{"formula": "Ca-Ag-Au-Ga compound CaAgAu₂Ga₂", "sg": "P3̄m1, trigonal", "case": "(0001) face, terminated by a half-occupied layer of Ag over AuGa", "xc": "DFT (r2SCAN)", "surface formation energy [J/m^2]": 0.88}
{"formula": "Ca-In-Sn compound Ca₃In₂Sn₃", "sg": "Cmcm, orthorhombic", "case": "Sn-119 Moessbauer spectrometry", "xc": "DFT (r2SCAN)", "average isomer shift relative to CaSnO₃ or SnO₂ [mm/s]": 2.12}
{"formula": "tetragonal spinel CuRh₂O₄", "xc": "DFT (r2SCAN)", "real part of the dielectric constant at a wavelength of 633 nm": 8.7, "imaginary part of the dielectric constant at a wavelength of 633 nm": 5.8}
{"formula": "ZnCo2O4", "sg": "Fd-3m", "xc": "r²SCAN+U", "average Bader charge of Zn [e]": 1.34, "average Bader charge of Co [e]": 1.51, "average Bader charge of O [e]": -1.09}
{"formula": "Ta2Al3", "sg": "Fdd2", "xc": "DFT (r2SCAN)", "Drude plasma energy ħΩ_p [eV]": 3.30, "root mean square (RMS) electron velocity on the Fermi surface [×10⁵ m/s]": 3.61, "bulk resistivity × electron mean free path [×10⁻¹⁶ Ω m²]": 17.3, "smallest intraband plasma frequency [eV]": 3.14, "ħω_p (max) [eV]": 3.42, "product of bulk resistivity and mean free path (ρ0λ) along the optimal axis [×10⁻¹⁶ Ω m²]": 15.9}
{"formula": "Rb₂CuMnCl₅ (rubidium copper manganese chloride)", "sg": "Cmc2₁, orthorhombic", "xc": "r²SCAN+U+rVV10", "Cl 3p orbital occupancy per atom": 5.7, "Cl 3p-band center vs. VBM (occupied states) [eV]": -4.07}
{"formula": "TaSe2S", "sg": "Cmcm", "xc": "r²SCAN+rVV10", "avg. Bader vol. (Ta) [Å3]": 12.3, "avg. Bader vol. (Se) [Å3]": 23.9, "avg. Bader vol. (S) [Å3]": 23.1}
{"formula": "K₂InPuO₆ (potassium indium plutonium oxide)", "sg": "Fm3̄m, cubic", "xc": "r²SCAN+U", "E_hull [meV/atom]": 34, "D_calc [g/cm^3]": 6.16}
{"formula": "La2Pd5Au5", "sg": "Pmmm", "xc": "DFT (r2SCAN)", "400–700 nm absorption cross section per volume of a sphere in water in the small-particle limit [μm²/μm³]": 18, "700–1350 nm absorption cross section per volume of a sphere in water in the small-particle limit [μm²/μm³]": 4.5}
{"formula": "GeP₂Se₆", "sg": "R3, rhombohedral", "case": "conduction electrons", "xc": "HSE06+SOC", "S at carrier concentration 1e+18 cm⁻³ and T = 300 K [μV/K]": -307, "S at carrier concentration 1e+19 cm⁻³ and T = 300 K [μV/K]": -131, "S at carrier concentration 1e+20 cm⁻³ and T = 300 K [μV/K]": -49, "S at carrier concentration 1e+21 cm⁻³ and T = 300 K [μV/K]": -55}
{"formula": "DyMn₂Si₂ (dysprosium manganese silicide)", "sg": "I4/mmm, tetragonal", "case": "(105) face", "xc": "DFT (r2SCAN)", "E_vac − EF [eV]": 3.64}
{"formula": "HgCd₃Se₄ (mercury cadmium selenide)", "sg": "Pmn2₁, orthorhombic", "case": "Se interstitial, at the chemical potential limit most favorable to the defect", "xc": "r²SCAN+rVV10 with HSE06 band edges", "defect formation energy at the valence band maximum (q = +2) [eV]": 0.76, "defect formation energy at the valence band maximum (q = +1) [eV]": 0.95, "defect formation energy at the valence band maximum (q = 0) [eV]": 1.31}